Simulation summary

| Compound | Symmetry | Case | Method | Remark | Result |
|---|---|---|---|---|---|
| CaAu6Zn | P4/mmm | - | r2SCAN meta-GGA | - | reflectance (450 nm) 51 %; reflectance (550 nm) 63 %; reflectance (633 nm) 73 %; reflectance (650 nm) 73 % |
| tetragonal tin silicide (Sn3Si7) | I-4m2, No. 119 | -0.5% biaxial strain parallel to (001) | DFT (PBEsol) | - | volume 23.6 Å³ per atom |
| orthorhombic molybdenum oxide (Mo4O11) | Pmc21, No. 26 | - | r2SCAN+U | - | density 3.99 g/cm³; energy above competing phases 9 meV/atom; states at Fermi level 0.02 per eV per atom |
| RaTiO3 | Amm2 | - | r2SCAN meta-GGA | - | calculated least direct gap 3.53 eV |
| monoclinic platinum rhodium telluride (PtRh5Te12) | C2/m, No. 12 | - | r2SCAN+rVV10 | - | electrons per atom (filled shells, Pt 5d) 8.9; band centre from the Fermi level (filled shells, Pt 5d) -3.96 eV; electrons per atom (filled shells, Rh 4d) 8.3; band centre from the Fermi level (filled shells, Rh 4d) -2.61 eV; electrons per atom (filled shells, Te 5s) 1.8; band centre from the Fermi level (filled shells, Te 5s) -11.45 eV |
| tetragonal cerium palladium germanide (CePd2Ge2) | I4/mmm, No. 139 | - | r2SCAN meta-GGA | - | nearest neighbours (Ge–Ge) 2.47 Å; nearest neighbours (Pd–Ge) 2.52 Å; nearest neighbours (Ce–Ge) 3.31 Å |
| trigonal As1 Cd1 Ir1 O6 | P-31c, No. 163 | - | r2SCAN meta-GGA | - | field gradient Vzz (O) -9.73 ×10²¹ V/m²; field gradient's asymmetry (O) 0.58; quadrupole coupling size (O) 6.03 MHz; highest NQR line (O) 1.71 MHz |
| tetragonal CaMgSi (calcium magnesium silicide) | P4/nmm, No. 129 | (001) surface plane | r2SCAN meta-GGA | - | surface energy 0.58 J/m² |
| amorphous Cu64La23Al13 | - | - | r2SCAN meta-GGA | a learned potential made the glass | Kubo-Greenwood resistivity at 300 K 145 μΩ cm |
| Tl-2212 (Tl-2212) | - | - | r2SCAN0 | in its own antiferromagnetic order | net magnetic moment 0.00 μB per atom |
| orthorhombic rubidium magnesium hydride (Rb4Mg3H10) | Cmce, No. 64 | - | r2SCAN meta-GGA | - | mean phonon frequency (Rb) 74 cm-1; mean phonon frequency (Mg) 244 cm-1; mean phonon frequency (H) 831 cm-1 |
| tetragonal Bi2 Cl1 O4 Tb1 | P4/mmm, No. 123 | at T = 300 K | r2SCAN meta-GGA | - | frequency below which heat is carried in 100 nm grains (50%) 72 cm-1; frequency below which heat is carried in 100 nm grains (90%) 326 cm-1 |
| monoclinic CoPS3 (cobalt phosphorus trisulfide) | C2/m, No. 12 | - | r2SCAN+D3 | D3 may have made this false | formation energy -0.38 eV per atom |
| monoclinic intermetallic CeRuIn | C2/m, No. 12 | - | r2SCAN meta-GGA | - | mean interband ε2 from 800 to 2500 nm 29 |
| cubic potassium cadmium fluoride | - | conduction electrons | r2SCAN+SOC | - | Seebeck coefficient at 300 K (doping 1e+18 per cm³) -397 μV/K; Seebeck coefficient at 300 K (doping 1e+19 per cm³) -207 μV/K; Seebeck coefficient at 300 K (doping 1e+20 per cm³) -65 μV/K |
| cubic intermetallic Ni2PdSn | Fm-3m, No. 225 | - | r2SCAN meta-GGA | - | states at the Fermi level 0.55 per eV per atom |